Calculations on Sr2ZnGa (P4/mmm) with r²SCAN yield an ε2^inter(0.5 eV) of 60, an ε2^inter(0.75 eV) of 50, an ε2^inter(1 eV) of 27, an ε2^inter(1.25 eV) of 15, an ε2^inter(1.5 eV) of 12 and an ε2^inter(2 eV) of 13.
Calculations on Sc3ZrO (No. 123) with r²SCAN yield an ε2^inter(0.5 eV) of 42, an ε2^inter(0.75 eV) of 30, an ε2^inter(1 eV) of 27, an ε2^inter(1.25 eV) of 28, an ε2^inter(1.5 eV) of 19 and an ε2^inter(2 eV) of 14.
Calculations on SrCa2Pt7B2 (R-3m) with r²SCAN yield an ε2^inter(3 eV) of 9.6 and an ε2^inter(5 eV) of 5.9.
Calculations on MgPd3Al3 (No. 166) with r²SCAN yield an ε2^inter(3 eV) of 7.8 and an ε2^inter(5 eV) of 6.6.
With r²SCAN, we obtain for Ca3Pt2Zn2As4 (No. 164) an ε2^inter(3 eV) of 12 and an ε2^inter(5 eV) of 7.5.
Calculations on Sr2MgAu (No. 38) with r²SCAN yield an ε2^inter(0.5 eV) of 78, an ε2^inter(0.75 eV) of 53, an ε2^inter(1 eV) of 34, an ε2^inter(1.25 eV) of 20, an ε2^inter(1.5 eV) of 11 and an ε2^inter(2 eV) of 5.9.
Calculations on Pd5AuAs (No. 123) with r²SCAN yield an ε2^inter(0.5 eV) of 48, an ε2^inter(0.75 eV) of 80, an ε2^inter(1 eV) of 56, an ε2^inter(1.25 eV) of 28, an ε2^inter(1.5 eV) of 22 and an ε2^inter(2 eV) of 17.
With r²SCAN, we obtain for PdPt5As (No. 123) an ε2^inter(3 eV) of 13 and an ε2^inter(5 eV) of 6.1.
With r²SCAN, we obtain for FeRh4Zn2Ga (No. 123) an ε2^inter(0.5 eV) of 19, an ε2^inter(0.75 eV) of 19, an ε2^inter(1 eV) of 24, an ε2^inter(1.25 eV) of 26, an ε2^inter(1.5 eV) of 24 and an ε2^inter(2 eV) of 23.
With r²SCAN, we obtain for CuZr4Se8 (No. 216) an ε2^inter(3 eV) of 5.7 and an ε2^inter(5 eV) of 8.6.
Calculations on Sr2Ir4AlGe3 (No. 115) with r²SCAN yield an ε2^inter(0.5 eV) of 58, an ε2^inter(0.75 eV) of 49, an ε2^inter(1 eV) of 32, an ε2^inter(1.25 eV) of 25, an ε2^inter(1.5 eV) of 21 and an ε2^inter(2 eV) of 15.
Calculations on Ba2Zn4SnSi3 (No. 99) with r²SCAN yield an ε2^inter(3 eV) of 19 and an ε2^inter(5 eV) of 6.3.
Calculations on NiPdCuSb (No. 216) with r²SCAN yield an ε2^inter(3 eV) of 11 and an ε2^inter(5 eV) of 5.5.
With r²SCAN, we obtain for Ba3Au3In8 (No. 71) an ε2^inter(0.5 eV) of 66, an ε2^inter(0.75 eV) of 50, an ε2^inter(1 eV) of 35, an ε2^inter(1.25 eV) of 30, an ε2^inter(1.5 eV) of 27 and an ε2^inter(2 eV) of 26.
With r²SCAN, we obtain for ordered Mg0.8Zn0.2Pd (No. 123) an ε2^inter(0.5 eV) of 61, an ε2^inter(0.75 eV) of 29, an ε2^inter(1 eV) of 18, an ε2^inter(1.25 eV) of 13, an ε2^inter(1.5 eV) of 11 and an ε2^inter(2 eV) of 9.4.
Calculations on KZr2Se6 (No. 71) with r2SCAN+rVV10 yield an ε2^inter(0.5 eV) of 0.00, an ε2^inter(0.75 eV) of 0.18, an ε2^inter(1 eV) of 0.33, an ε2^inter(1.25 eV) of 0.83, an ε2^inter(1.5 eV) of 2.0 and an ε2^inter(2 eV) of 3.8.
Calculations on Mg5Au (No. 65) with r²SCAN yield an ε2^inter(3 eV) of 3.9 and an ε2^inter(5 eV) of 1.3.
With r²SCAN, we obtain for ScPt2Al4 (No. 62) an ε2^inter(0.5 eV) of 67, an ε2^inter(0.75 eV) of 46, an ε2^inter(1 eV) of 35, an ε2^inter(1.25 eV) of 25, an ε2^inter(1.5 eV) of 19 and an ε2^inter(2 eV) of 16.
Calculations on Pd12SiBi3 (No. 123) with r²SCAN yield an ε2^inter(0.5 eV) of 45, an ε2^inter(0.75 eV) of 27, an ε2^inter(1 eV) of 26, an ε2^inter(1.25 eV) of 32, an ε2^inter(1.5 eV) of 37 and an ε2^inter(2 eV) of 35.
With r2SCAN+rVV10, we obtain for In6GaBi2 (No. 12) an ε2^inter(3 eV) of 9.7 and an ε2^inter(5 eV) of 2.1.
Calculations on La3FeSn (No. 221) with r²SCAN yield an ε2^inter(3 eV) of 22 and an ε2^inter(5 eV) of 6.9.
Calculations on Ti2FeRh (P4/mmm) with r²SCAN yield an ε2^inter(3 eV) of 19 and an ε2^inter(5 eV) of 11.
Calculations on Ca2Pt4Ga3As (No. 115) with r²SCAN yield an ε2^inter(3 eV) of 6.9 and an ε2^inter(5 eV) of 6.3.
Calculations on Ca2Pd2In (No. 65) with r²SCAN yield an ε2^inter(0.5 eV) of 39, an ε2^inter(0.75 eV) of 16, an ε2^inter(1 eV) of 15, an ε2^inter(1.25 eV) of 12, an ε2^inter(1.5 eV) of 11 and an ε2^inter(2 eV) of 12.
Calculations on Sc4Cu3Ga16 (No. 123) with r²SCAN yield an ε2^inter(0.5 eV) of 108, an ε2^inter(0.75 eV) of 67, an ε2^inter(1 eV) of 53, an ε2^inter(1.25 eV) of 43, an ε2^inter(1.5 eV) of 37 and an ε2^inter(2 eV) of 33.
With r²SCAN, we obtain for YCo3C (Pm-3m) an ε2^inter(3 eV) of 13 and an ε2^inter(5 eV) of 10.
Calculations on Ti3CrIr2 (No. 123) with r²SCAN yield an ε2^inter(3 eV) of 21 and an ε2^inter(5 eV) of 14.
Calculations on IrPt2B2 (No. 12) with r²SCAN yield an ε2^inter(3 eV) of 14 and an ε2^inter(5 eV) of 10.
Calculations on V2MoRu (No. 123) with r²SCAN yield an ε2^inter(3 eV) of 29 and an ε2^inter(5 eV) of 12.
With r²SCAN, we obtain for CePt2B (No. 180) an ε2^inter(3 eV) of 14 and an ε2^inter(5 eV) of 9.9.
With r²SCAN, we obtain for CaNi5Al7 (No. 44) an ε2^inter(3 eV) of 15 and an ε2^inter(5 eV) of 9.1.
With r²SCAN, we obtain for FeCoAlSi (No. 216) an ε2^inter(0.5 eV) of 31, an ε2^inter(0.75 eV) of 30, an ε2^inter(1 eV) of 22, an ε2^inter(1.25 eV) of 18, an ε2^inter(1.5 eV) of 17 and an ε2^inter(2 eV) of 18.